Task: estimate the r²SCAN result for Ca2AlNbO6 (P21/c).
Answer: modulus of rigidity 111 GPa, Young's modulus E 277 GPa, ν 0.26, density ρ 4.44 g/cc, B 189 GPa and universal anisotropy index A^U 0.06

Task: estimate the r²SCAN result for La4GaC (Cmc21).
Answer: modulus of rigidity 14.2 GPa, Young's modulus E 37.9 GPa, ν 0.34, density ρ 6.18 g/cc, B 37.8 GPa and universal anisotropy index A^U 4.5

Q: What does r2SCAN+rVV10 give for NaCaRhCl6 (P-31c)?
A: The ΔE_hull is 37 meV per atom, the cohesive energy (E_coh) is 3.69 eV per atom and the density ρ is 2.90 g/cc.

Q: What does r²SCAN give for Y2MgSn (P4/mmm)?
A: The electric field gradient V_zz at Sn is -11.3 ×10²¹ V/m² and the EFG asymmetry parameter η at the Sn site is 0.00.